DFT results

Ba5IrAg2 [C2/c, #15] was studied in DFT (r2SCAN), where its mean Bader effective charge QB of Ba equals 0.97 e, its mean Bader effective charge QB of Ir equals -1.92 e and its mean Bader effective charge QB of Ag equals -1.46 e.

LaMnRhSi2 [I-4m2, #119] was studied in DFT (r2SCAN), where its mass per unit volume equals 6.59 g/cm^3, its decomposition energy ΔEd (compound minus competing phases) equals -1 meV per atom, its cohesive energy equals 5.27 eV atom⁻¹ and its DOS at EF equals 0.41 per eV per atom.

Lu6WBi2 [P-62m, #189] was studied in DFT (r2SCAN), where its lowest antisite pair formation energy equals 2.68 eV.

RbInAs2O7 [P-1, #2] was studied in DFT (r2SCAN), where its energy above the convex hull equals 0.0 meV per atom, its cohesive energy equals 4.28 eV atom⁻¹ and its mass per unit volume equals 4.42 g/cm^3. Experiment gives it a density of 4.47 g/cm³ (triclinic, single crystal, calculated from unit cell, X-ray).

A Mn_Ga center in chalcopyrite Ga0.5Al0.5N was studied in hybrid DFT (HSE06), where its double donor level (+1/+2) above Ev equals 0.55 eV, its double donor level (+1/+2) below Ec equals 3.68 eV, its donor level (0/+1) above Ev equals 1.08 eV, its donor level (0/+1) below Ec equals 3.15 eV, its acceptor level (-1/0) above Ev equals 1.96 eV and its acceptor level (-1/0) below Ec equals 2.27 eV.

Within mBEEF, a B_C center (next to 3 Hf and 3 Nb) in Hf2Nb2Ti3C7 [R-3m, #166] (14.3% B) is found to have a density of states within about 0.4 eV of the Fermi energy of 0.217 states/eV per atom.

Within DFT (PBEsol), NaTaF6 (sodium hexafluorotantalate) [P4_2/mcm, #132] (+2.25% shear strain between [001] and [110]) (remark: doubtful) is found to have a conduction-band effective mass of 6.39 m0.

SrMn2F6 [P-31m] was studied in r²SCAN+U, where its maximum phonon wavenumber equals 455 1/cm, its highest LO phonon frequency at Γ equals 455 1/cm, its mean phonon frequency equals 227 1/cm, its Debye temperature from the mean lattice vibrational frequency equals 436 K, its width of the widest forbidden frequency range between phonon bands equals 0 1/cm and its vibrational energy at 0 K equals 42.3 meV per atom.

Ru3PtAl4 [R-3m] was studied in DFT (PBEsol), where its heat of formation equals -0.79 eV atom⁻¹.

Within hybrid DFT (HSE06), SrLa2MnO6 [Cmcm, #63] is found to have a volume per atom of 14.8 Å³/atom.

A Ho_Li center in ilmenite lithium metaniobate (in the growth that favours it most) was studied in r²SCAN with HSE06 band edges (remark: further charges may be stable), where its formation energy in the +2 charge state with the Fermi level at the valence band maximum equals -6.93 eV.

Within r²SCAN+rVV10, the cubic Fe(110)/rhombohedral RhF3(10-14) interface (remark: this method failed a lab check: work of separation) is found to have a work of separation W_sep of 3.22 J/m².